{"compound": "LiFeCl4", "space_group": "I-4", "system": "Cd substituting for Li, 1 in 5", "method": "r2SCAN", "unit-cell edge length a [Å]": 5.513, "cell length c [Å]": 10.54, "average bond length at the dopant site (4 nearest neighbors) [Å]": 2.497, "relative change in mean atomic volume [%]": 1.175}
{"compound": "Ba3NiO4", "space_group": "R-3c, no. 167", "system": "+1% uniaxial strain along [0001]", "method": "r2SCAN", "unit-cell edge length a [Å]": 7.808, "cell length c [Å]": 16.84, "crystal density [g/cm^3]": 5.993, "mean NN distance [Å]": 2.277, "minimum first-shell distance around Ba [Å]": 2.735, "longest Ba–neighbour distance in the first coordination sphere [Å]": 2.898}